DFT results

DD-RSH-CAM predicts that a Te vacancy in Cd₄SeTe₃ in R3m, No. 160 (site 3a at 0 0 0.94) has a transition level above valence band (+2/0) of 0.97 eV and a transition level below conduction band (+2/0) of 0.60 eV.

r2SCAN + spin-orbit coupling gives Ba2TiNbS6 in R-3m a valence spin splitting of 0.00 meV, a valence spin splitting coefficient α of 0.00 eV Å, a conduction split off energy of 0.057 eV, a conduction spin splitting of 0.00 meV and a conduction spin splitting coefficient α of 0.00 eV Å.

r2SCAN+U predicts that inverse trirutile Cr2WO6 in P42/mnm has a net magnetic moment of 0.00 μB per atom.

r2SCAN+rVV10 gives Li(110) on TiGa₃(112) a work of separation of 1.63 J/m², a shortest distance across of 2.51 Å and a contact potential of -0.971 eV.

r2SCAN+D3(BJ)-ATM gives a neutral Rh vacancy in CaRh3Ga2 in P6/mmm (36-atom cell, from the pure elements) a formation energy of 1.42 eV.

rSCAN predicts that Al₄As₄HgSe in R3m, No. 160 (remark: doubtful: it includes the strain energy of another functional's geometry) has a formation energy of -0.57 eV per atom.

PBEsol predicts that Ba₂Cd₃O₆Zn in C2, No. 5 has a highest zone-centre vibration of the computed cell of 552.1 cm⁻¹.

PBEsol, harmonic gives Ca₁₄CdO₁₆Zn in P4/mmm, No. 123 a lowest optical phonon at Γ (negative if imaginary) by PBEsol of -149 cm⁻¹, a highest phonon at Γ without the LO shift by PBEsol of 485 cm⁻¹, a lowest phonon among the waves that double the cell (negative if imaginary) by PBEsol of -148 cm⁻¹, a most imaginary phonon (negative, or 0 if there is none) by PBEsol of -149 cm⁻¹ and a top of the phonon spectrum by PBEsol of 552 cm⁻¹.

r²SCAN predicts that Rh2Zn3Sn2 in P63/mmc has an interband ε2 (0.5 eV) of 80, an interband ε2 (0.75 eV) of 44, an interband ε2 (1 eV) of 29, an interband ε2 (1.25 eV) of 14, an interband ε2 (1.5 eV) of 8.1 and an interband ε2 (2 eV) of 11.

r2SCAN+rVV10 and r2SCAN gives cadmium telluromolybdate (CdMoTeO₆) in P4̄2₁m, No. 113 an electron Frohlich coupling of 4.29, an electron polaron binding of 230 meV, an electron polaron mass of 6.9 m_e and a mean longitudinal polar phonon of 51 meV.

PBEsol predicts that the (100) surface of Ca3Pd2Ga2 in Pbcm has a work function of 2.94 eV.

r2SCAN+rVV10 gives CoGeOS in P21/m a computed band gap of 0.50 eV.

r²SCAN predicts that Ir₂NiSn₄ in R3̄m, No. 166 has a states at the Fermi level per eV per atom of its element (Ni 3d) of 0.51, a states at the Fermi level per eV per atom of its element (Ir 5d) of 0.45, a states at the Fermi level per eV per atom of its element (Sn 5s) of 0.061 and a states at the Fermi level per eV per atom of its element (Sn 5p) of 0.26.

r²SCAN gives Gd₄O₁₂Zr₃ in P1̄, No. 2 (remark: without LO-TO splitting) a highest zone-center phonon frequency of 707 cm⁻¹.

r2SCAN+rVV10 predicts that tetragonal YSi₂(001) on Sr₂Sn(001) has a shortest distance across of 2.63 Å and an interface dipole of 1.88 eV.

r²SCAN gives CuGa₃Gd₂ in P3m1, No. 156 a field gradient Vzz (Cu) of 5.03 ×10²¹ V/m², a field gradient's asymmetry (Cu) of 0.02, a quadrupole coupling size (Cu) of 26.8 MHz and a highest NQR line (Cu) of 13.4 MHz.